DFT results

Calculations on Sc2Pt2Sn (P4/mbm) with r²SCAN yield an energy above hull of 35 meV/atom, a cohesive energy of 5.69 eV/atom, a states at Fermi level of 0.51 per eV per atom, an unenhanced Sommerfeld coefficient of 6.00 mJ/(mol K²), a density of 10.46 g/cm³ and a formation energy with spin-orbit coupling of -1.134 eV/atom.
With r²SCAN, we obtain for Hf3Rh2Ir (P-3m1, trigonal) an energy above hull of 77 meV/atom, a cohesive energy of 7.11 eV/atom, a states at Fermi level of 0.82 per eV per atom, an unenhanced Sommerfeld coefficient of 11.58 mJ/(mol K²), a density of 14.93 g/cm³ and a formation energy with spin-orbit coupling of -0.930 eV/atom.